1. KSrNb₂O₆F (space group Immm, #71): DFT-HSE06 electronic permittivity 3.43, refractive index 1.85, birefringence 0.198, reflectance below the gap 0.089, electronic polarisability 17.8 Å³ per formula unit
2. In5P2As2Sb (space group Cm), (010) surface, 6.5 Å film: PBEsol+D3 surface electron affinity 4.40 eV
3. CuAu-ordered InGaP₂, 1/1 superlattice: DFT-HSE06 computed band gap 1.79 eV; vs experiment: Ga0.5In0.5P (alloy, F-43m): band gap 1.9 eV (298 K, direct, random alloy (disordered Ga/In))
4. Cu₂ZnSnTe₂Se₂ (space group Fmm2, #42), at T = 300 K: r²SCAN+rVV10 cubic forces at classical thermal displacements percent of harmonic 22, four phonon percent of heat carrying phonons scattering 16, tunnelling percent of conductivity 2
5. SrMgIn (space group C2/m, #12): DFT-r2SCAN mean Bader basin volume (Sr) 23.0 Å³, mean Bader basin volume (Mg) 19.4 Å³, mean Bader basin volume (In) 50.4 Å³
6. TiCrAlC(112̄0) (space group P6̄m2, #187), 4.4-Å-thick slab: DFT-HSE06 density of states within about 0.2 eV of the Fermi level 0.280 states/eV per atom
7. YP₂ (space group P2₁/c, #14): DFT-r2SCAN bulk modulus 87 GPa
8. half-Heusler ZrIrAs (space group F-43m): DFT-r2SCAN mean electronic permittivity 16.66
9. BaMgCu₂P₂ (space group P3̄m1, #164): HSE12s lowest optical phonon at the zone centre (negative if imaginary) 80.28 cm⁻¹
10. La₃Al₂Si₄ (space group C2/m, #12): DFT-r2SCAN mean Bader basin volume (La) 23.4 Å³, mean Bader basin volume (Al) 13.0 Å³, mean Bader basin volume (Si) 26.8 Å³
11. SrMg₁₁Al (space group C2/m, #12): DFT-r2SCAN colour CIELAB (L*) 93, colour CIELAB (a*) 0.00, colour CIELAB (b*) 0.00, colour CIELAB (C*) 0.00
12. L10 CoPt, +2% [001] uniaxial strain: DFT-PBEsol (remark: without LO-TO splitting) highest zone-center phonon frequency 216 cm-1
13. Y₄RuIn₃ (space group P4/mmm, #123): DFT-r2SCAN (remark: metallic, and in good metals electrons carry most of the heat) bulk over shear modulus 2.65, longitudinal sound speed 4.00 km/s, transverse sound speed 2.01 km/s, mean sound speed 2.25 km/s, Debye temperature 230 K, minimum lattice thermal conductivity 0.53 W/(m K)
14. hexagonal ZnO(101̄0)/hexagonal GaS(0001) heterointerface: r²SCAN+rVV10 with HSE06 band edges valence offset (film less substrate) -0.70 eV, conduction offset (film less substrate) -0.46 eV
15. Ba3PN (space group Pmc21): DFT-HSE06 computed least direct gap 1.69 eV, computed band gap with spin-orbit coupling 1.62 eV
16. Ag₂SnTeSe₂ (space group Cmc2₁, #36), substitutional Eu on the Ag site (Eu_Ag): r²SCAN+rVV10 with HSE06 band edges (remark: further charges may be stable) unpaired electrons (charge +1) 7
17. Pb₅S₂Se₂Te (space group R3m, #160), -2% [0001] uniaxial strain: DFT-HSE06 volume 29.0 Å³/atom
18. LaNi4Ge (space group Cmmm): DFT-r2SCAN mean energy of a set of vacancies 0.94 eV
19. MoVTe₄ (space group P3̄m1, #164): r²SCAN+rVV10 volume 26.0 Å³/atom
20. ZrTa₂O₇ (space group Pnna, #52): r²SCAN+rVV10 formation energy -3.29 eV/atom
21. IrRh3P4S4 (space group R3): DFT-HSE06 computed band gap 2.39 eV
22. GaN, migration of the Si_Ga–V_Ga pair, 2- charge state: DFT-HSE06 (remark: this method missed its lab check) migration barrier (within the (0 0 1) plane) 3.59 eV
23. MgLa₂FeSe₆ (space group R3̄, #148): DFT-r2SCAN (remark: doubtful) lowest optical phonon at the zone centre (negative if imaginary) 42.17 cm⁻¹
24. KBa₂Al₂F₁₁ (space group I4/mmm, #139): DFT-r2SCAN hole mass (in the ab plane) 8.8 m_e